Q: What does r²SCAN + spin-orbit coupling give for HfTiFeIr [No. 216]?
A: The total spin magnetisation (μ₀M_spin) is 0.18 T.

Task: estimate the HSE06 + spin-orbit coupling result for conduction-band electrons in m-MgB$_{12}$C$_2$.
Answer: (PF/τ)_max (300 K, abs(S) ≥ 100 μV/K) 4.0 ×10¹⁰ W/(m K² s)